Simulation summary

When orthorhombic K3SbN3O9F3 (space group Cmc21) is calculated with r2SCAN shifted to the HSE06 gap, the long-wavelength refractive index is 1.58, the high-frequency dielectric constant is 2.50, the refractive index at 589 nm is 1.60, the birefringence Δn at long wavelengths is 0.093, the birefringence (λ = 589 nm) is 0.099 and the ν_d is 42.

We ran r2SCAN+U on LaCoIrO6 (space group P312) and found that its volume per atom is 12.8 Å^3/atom.